The (001) surface of CaNiGa4 (space group Pmma) (6.8 Å film) was studied in DFT-HSE06 (remark: doubtful), where its work function Φ equals 3.5 eV. Zn2Ni3La (space group P6/mmm) was studied in DFT-r2SCAN (remark: metallic, and in good metals electrons carry most of the heat), where its B/G equals 2.44, its speed of longitudinal sound waves equals 4.80 km s⁻¹, its shear-wave speed cs equals 2.47 km s⁻¹, its mean sound velocity vm equals 2.77 km s⁻¹, its T_Debye equals 332 K and its minimum lattice thermal conductivity equals 0.88 W m-1 K-1. Within DFT-r2SCAN, Ba3Au2In (space group P4/mmm) is found to have a ρλ product along the least favorable axis of 31.3 ×10⁻¹⁶ Ω m². Within DFT-r2SCAN, Cr4O7 (space group P-1) is found to have a shear modulus of 115 GPa and a Young's modulus of elasticity of 295 GPa. Gd2S3O12 (space group R-3c) was studied in DFT-r2SCAN, where its local magnetic moment on Gd equals 6.86 μ_B. In2SrP2 (space group R-3m) was studied in PET-OMat-S+D3(BJ) (machine-learned potential), where its heat of formation equals -0.6 eV atom⁻¹. The (010) surface of Ho3GaO6 (space group Cmc21) (ending in 2 O over O, from the bulk band edges) was studied in DFT-HSE06 (remark: 4f levels left out), where its conduction band minimum below the vacuum level equals 2.5 eV. Within DFT-r2SCAN, LuGdO3 (space group Pnma) is found to have an incompressibility of 160 GPa.